{"formula": "rhombohedral barium monofluoride", "sg": "R-3m", "xc": "r²SCAN", "electrons outside the atoms per formula unit": 0.02}
{"formula": "monoclinic Ca8P2N3", "sg": "C2/m", "xc": "r²SCAN", "electrons outside the atoms per formula unit": 0.35}